DFT results

When CaBi2O4 (space group P42/mbc) is calculated with r2SCAN+rVV10, the formation energy from the elements is -1.87 eV per atom. We ran r2SCAN on CaIn15Sn4 (space group P4/mmm) and found that its formation energy from the elements is -0.03 eV per atom.